With r2SCAN, we obtain for the (110) surface of Gd2Hg in I4/mmm (remark: on (110), next to Gd) a NH3 dissociation barrier relative to the adsorbed molecule at the r2SCAN level of 0.68 eV, a r2SCAN dissociative adsorption energy of NH3 (adjacent fragments) of -2.20 eV and an ETS for NH3 dissociation in r2SCAN of -0.19 eV.